First-principles data

r²SCAN run on Ag2ZnSiS4 (space group Pmn21) finished: volume = 21 Å^3/atom
r²SCAN run on Sc7AsS5 (space group Cmcm) finished: arsenic electric field gradient (V_zz) = 9.07 ×10²¹ V/m², η_Q(As) = 0.73, magnitude of the As quadrupole coupling constant = 68.2 MHz, frequency of the uppermost As NQR line = 37.0 MHz
r²SCAN run on HfTa5C4 (space group C2/m) finished: C46 = -28.4 GPa
r²SCAN run on BaCu6P2 (space group P4/mmm) finished: average Ba Bader charge = 1.36 e, average Cu Bader charge = 0.09 e, average P Bader charge = -0.94 e
HSE06 with spin–orbit coupling run on ZnGaAlSe4 (space group I-4), hole carriers finished: S (900 K, doping 1e+18 cm⁻³) = 734 μV K⁻¹, S (900 K, doping 1e+19 cm⁻³) = 536 μV K⁻¹, S (900 K, doping 1e+20 cm⁻³) = 341 μV K⁻¹, S (900 K, doping 1e+21 cm⁻³) = 164 μV K⁻¹
r²SCAN+rVV10 run on SrLa4Te5 (space group I4/mmm) finished: ρ_calc = 6.22 g/cc, energy above the convex hull of competing phases = 15 meV/atom, atomization energy per atom = 5.00 eV atom⁻¹, electronic DOS g(E_F) = 0.61 per eV per atom
r²SCAN run on FrPbF5 (space group Imma) finished: volume = 23 Å^3/atom
r²SCAN with spin–orbit coupling run on low-temperature covellite (copper(II) sulfide) (remark: The undoped crystal's own electrons and holes change the coefficient by 10 μV/K or more up to 10²¹ per cm³ at 300 K, up to 10²¹ at 600 K and up to 10²¹ at 900 K, and the second set's often at heavier doping and lower temperature too. Those values hang on the overlap, and on giving electrons and holes the same relaxation time. r2SCAN can close a real gap. HSE06 gives these bands no gap) finished: Seebeck coefficient S_a of the undoped material at 300 K = 8 μV K⁻¹, Seebeck coefficient S_a of the undoped material at 600 K = 16 μV K⁻¹, Seebeck coefficient S_a of the undoped material at 900 K = 24 μV K⁻¹, intrinsic b-axis thermopower at 300 K = 8 μV K⁻¹, intrinsic b-axis thermopower at 600 K = 16 μV K⁻¹, intrinsic b-axis thermopower at 900 K = 23 μV K⁻¹
r²SCAN run on Cu4TiTe4 (space group I-42m) finished: E above hull = 0.0 meV/atom, atomization energy per atom = 3.61 eV atom⁻¹, ρ_calc = 6.31 g/cc, E_form (SOC) = -0.343 eV atom⁻¹
r²SCAN run on LaCoGe3 (space group Cmmm) finished: La 5d electron count per atom (filled states) = 2.3, DOS-weighted average of E − E_F over occupied La 5d states = -2.71 eV, La 4f electron count per atom (filled states) = 0.2, DOS-weighted average of E − E_F over occupied La 4f states = -1.77 eV, Co 3d electron count per atom (filled states) = 8.0, DOS-weighted average of E − E_F over occupied Co 3d states = -1.67 eV
r²SCAN run on HfNb6Sn6 (space group P6/mmm) finished: C11 = 246 GPa, C12 = 84.9 GPa, C13 = 51.8 GPa, C33 = 217 GPa, C44 = 72.5 GPa
PBEsol+SOC run on ZrGa2Al (space group I-4m2) finished: DOS near E_F (about ±0.2 eV) = 0.290 states/eV per atom, average Fermi velocity = 7.044 10⁵ m/s
r²SCAN+rVV10 run on ErMo(CN)8·4H2O (space group P4/nmm) finished: ratio of bulk to shear moduli (K/G) = 2.27, longitudinal elastic wave velocity (v_l) = 5.23 km s⁻¹, shear wave velocity = 2.75 km s⁻¹, average speed of sound = 3.08 km s⁻¹, T_D = 382 K, minimum lattice thermal conductivity κ_min = 1.0 W/m-K
r²SCAN run on Ba2SrSeO6 (space group Fm-3m) finished: F_vib(50 K) = 58 meV/atom, F_vib(100 K) = 55 meV/atom, F_vib(200 K) = 42 meV/atom, F_vib(298 K) = 21 meV/atom, F_vib(600 K) = -81 meV/atom, F_vib(1000 K) = -272 meV/atom
r²SCAN with HSE06 band edges run on cadmium cyanamide (CdCN2) (space group R-3m), H_i defect, in the growth that favours it most finished: formation energy at the VBM for charge state +1 = -0.02 eV, formation energy at the VBM for charge state 0 = 3.00 eV, formation energy at the VBM for charge state -1 = 4.03 eV
revTPSS run on SrGa2H2 (space group P-3m1) finished: DOS near E_F (about ±0.2 eV) = 0.049 states/eV per atom
r²SCAN run on Li3LaP2 (space group P-3m1) finished: volume = 18 Å^3/atom
SevenNet-l3i5 (machine-learned potential) run on V2Ru (space group P4/mmm) (remark: without LO-TO splitting) finished: highest Γ-point phonon frequency = 278 1/cm
HSE run on Na2AlNiO4 (space group P2/m), at 4 GPa (remark: not the ground state) finished: calculated band gap = 1.4 eV
r²SCAN run on Co2P2O7 (space group C2/m), (110) surface, 15.0 Å film (remark: doubtful: the cell isn't fully relaxed) finished: net magnetic moment μ = 0.5 Bohr magnetons per atom
r²SCAN run on a-Si–O (33.3 at.% Si and 66.7 at.% O), Lu_Si defect, mean over sites, Fermi level at the valence band's top, against hcp Lu and Si (remark: the same calculation in HSE06 failed its lab check; a learned potential made the glass) finished: formation energy of the 0 charge state = 2.08 eV, formation energy of the -1 charge state = 3.37 eV
r²SCAN with HSE06 band edges run on BeSiAsP (space group Cc), Al on Si's site, in the growth that favours it most finished: E_form (E_F at midgap) = 0.24 eV
r²SCAN run on Y6C2Se3S (space group C2/m) finished: volume = 21 Å^3/atom
r²SCAN+rVV10 run on Ba2GaGeAs (space group P2_1/m) finished: gallium electric field gradient (V_zz) = 11.6 ×10²¹ V/m², η_Q(Ga) = 0.26, magnitude of the Ga quadrupole coupling constant = 48.0 MHz, frequency of the uppermost Ga NQR line = 24.3 MHz, η_Q(Ge) = 0.99
TPSS run on NbTaMo4 (space group Cmm2) finished: calculated band gap = 0.0 eV
MACE-MPA-0 (machine-learned potential) run on Hf2Ru (space group P4/mmm) finished: volume = 19 Å^3/atom
r²SCAN run on LaScO4 (space group Cm) finished: volume = 13 Å^3/atom
r²SCAN run on Rb5OsO6 (space group C2/m) finished: Rb 4p electron count per atom (filled states) = 5.9, barycentre of the filled part of the Rb 4p band referenced to the valence band edge E_v = -11.72 eV, Os 5d electron count per atom (filled states) = 4.9, barycentre of the filled part of the Os 5d band referenced to the valence band edge E_v = -6.10 eV, O 2p electron count per atom (filled states) = 5.0, barycentre of the filled part of the O 2p band referenced to the valence band edge E_v = -3.26 eV
r²SCAN+rVV10 with HSE06 band edges run on MgSiN2(010)/FeP2(010) finished: valence band offset ΔE_v (positive if lower in FeP2) = -1.74 eV, conduction band offset ΔE_c (positive if lower in FeP2) = 2.23 eV
r²SCAN+rVV10 run on VPd6In (space group P4/mmm) finished: formation energy = -0.4 eV atom⁻¹
r²SCAN run on Ag3Ga(PO4)2 (space group C2/m) finished: gallium electric field gradient (V_zz) = 1.83 ×10²¹ V/m², η_Q(Ga) = 0.42, magnitude of the Ga quadrupole coupling constant = 7.55 MHz, frequency of the uppermost Ga NQR line = 3.89 MHz, phosphorus electric field gradient (V_zz) = -0.87 ×10²¹ V/m², η_Q(P) = 0.15
r²SCAN with HSE06 band edges run on olivine-type Mg2SiSe4, Se_Si defect, in the growth that favours it most finished: formation energy at the VBM for charge state -4 = 11.47 eV